{"formula": "KBr(100)/GeSe(100)", "xc": "r²SCAN+rVV10", "W_sep [J/m^2]": 0.293, "closest atomic contact across the interface [Å]": 3.31, "interface dipole (ID) [eV]": -0.527}
{"formula": "Mg2NF(001)/LiF(100)", "xc": "r²SCAN+rVV10", "W_sep [J/m^2]": 1.06, "closest atomic contact across the interface [Å]": 2.02, "interface dipole (ID) [eV]": 0.0742}
{"formula": "hexagonal NbN(10-10)/A15 W(110)", "xc": "r²SCAN+rVV10", "W_sep [J/m^2]": 3.94, "closest atomic contact across the interface [Å]": 1.95, "contact potential difference (CPD) [eV]": 0.686}
{"formula": "LaOF(100)/Cu2O(110)", "xc": "r²SCAN+rVV10", "W_sep [J/m^2]": 1.64, "closest atomic contact across the interface [Å]": 1.79, "interface dipole (ID) [eV]": -1.54}
{"formula": "PtSe2(0001)/BaPd(010)", "xc": "r²SCAN+rVV10", "W_sep [J/m^2]": 0.99, "closest atomic contact across the interface [Å]": 3.17, "contact potential difference (CPD) [eV]": 2.81}
{"formula": "Ta(110) on N-ended Ti3AlN(111) (antiperovskite structure)", "xc": "r²SCAN+rVV10", "W_sep [J/m^2]": 4.63, "work of adhesion (lesser of the work of separation and twice the metal surface energy) [J/m^2]": 4.63, "Young's contact angle [°]": 52, "interface spacing [Å]": 1.29}
{"formula": "Ru(0001) on MgO(001) (rock salt structure)", "xc": "r²SCAN+rVV10", "remark": "this method failed a lab check: a work of adhesion's change between two substrates", "W_sep [J/m^2]": 0.85, "work of adhesion (lesser of the work of separation and twice the metal surface energy) [J/m^2]": 0.85, "Young's contact angle [°]": 137}
{"formula": "P4/nmm AcOBr(001) on P-4m2 InGaSb2(001) [zincblende (100)]", "xc": "r²SCAN+rVV10", "W_sep [J/m^2]": 0.48, "closest atomic contact across the interface [Å]": 2.97, "interface dipole (ID) [eV]": -0.14}
{"formula": "Pca21 HfO2(100) on P4/mbm KAlF4(001)", "xc": "r²SCAN+rVV10", "W_sep [J/m^2]": 0.29, "closest atomic contact across the interface [Å]": 2.80, "interface dipole (ID) [eV]": 0.77}
{"formula": "Cu(100)/LaTe(100)", "xc": "r²SCAN+rVV10", "W_sep [J/m^2]": 1.64, "closest atomic contact across the interface [Å]": 2.67, "contact potential difference (CPD) [eV]": 1.74}
{"formula": "Ta2B(101)/Li2Te(111)", "xc": "r²SCAN+rVV10", "remark": "this method failed a lab check: work of separation", "W_sep [J/m^2]": 1.35}
{"formula": "SrGa4O7(100)/CaSe(100)", "xc": "r²SCAN+rVV10", "W_sep [J/m^2]": 1.21, "closest atomic contact across the interface [Å]": 2.25, "interface dipole (ID) [eV]": 1.54}